We ran rev-vdW-DF2 on Al₂Sr₂Te₅ [P-3m1] and found that its unit cell volume (9 atoms) is 316.4 Å³. We ran DFT (PBEsol) on OsPt₂ [P-3m1] and found that its unit-cell volume (3 atoms) is 43.88 Å³. When lead titanate [Amm2] is calculated with PET-OMat-S (machine-learned potential), the volume of the unit cell (10 atoms) is 130.6 Å³ and the volume per atom is 13.06 Å³. We ran DFT (PBEsol) on B₈HfNb₄Ta [C2/m] and found that its volume of the conventional unit cell (Z = 2) is 291.1 Å³ and its volume per atom is 10.40 Å³. When Br₅ClLiNaPb₂ [P1] is calculated with DFT (PBEsol), the volume of the conventional unit cell is 299.4 Å³ and the number of formula units Z is 1. We ran N12 on GeN₂SiTa₄ [P-6m2] and found that its unit-cell volume is 106.9 Å³ and its number of formula units Z is 1. When AlIr₂Mg₂ [Immm] is calculated with optPBE-vdW, the unit cell volume (Z = 2) is 171.9 Å³. When Ge₂SSe [I4₁/amd] is calculated with hybrid DFT (HSE06), the unit cell volume (16 atoms) is 333.0 Å³ and the volume per atom is 20.81 Å³. We ran DFT (PBEsol) on Al₂Co₃Pt₃ [Pmmm] and found that its unit cell volume is 103.4 Å³, its number of formula units Z is 1 and its volume per atom is 12.93 Å³. When Cd₂SSe₅Zn₄ [Cm] is calculated with PET-OMat-S (machine-learned potential), the unit cell volume is 601.0 Å³, the number of atoms in the cell is 24 and the volume per atom is 25.04 Å³. When AuCoSi₂ [Pmn2₁] is calculated with SevenNet-l3i5 (machine-learned potential), the unit cell volume (Z = 2) is 118.1 Å³. We ran DFT (PBEsol) on Ba₂S₂Se₂V [I4/mmm] and found that its unit cell volume is 346.3 Å³, its number of atoms in the cell is 14 and its volume per atom is 24.74 Å³. We ran DFT (PBEsol) on CaPb₄Te₅ [I4/m] and found that its volume of the unit cell (Z = 2) is 662.9 Å³ and its volume per atom is 33.15 Å³. We ran SCAN on Ca3IrAl3Si2 [P-62m] and found that its volume of the unit cell (Z = 1) is 176.2 Å³. We ran PET-OMat-S+D3(BJ) (machine-learned potential) on Ca₃Cl₄S₂Sr [Pm] and found that its volume of the conventional unit cell (10 atoms) is 262.5 Å³. We ran DFT (r2SCAN) on 2H-tin disulfide [P-3m1] and found that its cell volume V (Z = 1) is 73.32 Å³. When GePb [F-43m] is calculated with DFT (PBE), the unit cell volume is 265.6 Å³, the number of atoms in the cell is 8 and the volume per atom is 33.20 Å³. When LiMgSn [F-43m] is calculated with DFT (r2SCAN), the conventional cell volume is 261.1 Å³ and the number of atoms in the cell is 12. When Ti5NbCN5 [P3m1] is calculated with SevenNet-0 (machine-learned potential), the cell volume is 119.3 Å³ and the number of atoms in the cell is 12. When AlRuZr [Cmcm] is calculated with DFT (r2SCAN), the volume of the unit cell (Z = 8) is 399.1 Å³. When C₃Ta₂Zr [C2/m] is calculated with DFT (PBEsol), the unit cell volume is 137.9 Å³ and the number of atoms in the cell is 12. When Nb3Pt2 [P63/mmc] is calculated with HISS, the unit-cell volume is 189.8 Å³, the number of atoms in the cell is 10 and the volume per atom is 18.98 Å³. We ran DFT (r2SCAN) on Si₅Y₂ [P-62m] and found that its volume of the unit cell is 409.5 Å³ and its number of formula units Z is 3. When B2 MoTa is calculated with SevenNet-l3i5 (machine-learned potential), the unit cell volume is 33.85 Å³ and the number of atoms in the cell is 2. When AgAu₅Pt₆ [I4mm] is calculated with DFT (PBEsol), the cell volume is 382.2 Å³ and the number of formula units Z is 2. When Li2IrO3 [P-1] is calculated with DFT (r2SCAN), the unit cell volume is 106.7 Å³ and the number of formula units Z is 2. We ran r²SCANh on cadmium disulfate [P2₁/c] and found that its unit cell volume is 607.2 Å³ and its number of formula units Z is 4. When Na2AlNiO4 [P2/m] is calculated with DFT (r2SCAN) (remark: not the ground state), the unit-cell volume is 76.18 Å³ and the number of formula units Z is 1. When HfMoO₄ [P-1] is calculated with r²SCAN+U, the unit cell volume (72 atoms) is 767.5 Å³ and the volume per atom is 10.66 Å³. When Li2Ba3Mg2Ga8N12 [Cm] is calculated with DFT (r2SCAN), the unit cell volume is 699.8 Å³ and the number of formula units Z is 2. We ran DFT (r2SCAN) on RbKAg2Se2 [P-3m1] and found that its unit-cell volume is 170.9 Å³ and its number of formula units Z is 1. When ullmannite-type BiIrS is calculated with DFT (r2SCAN), the volume of the unit cell (12 atoms) is 236.6 Å³.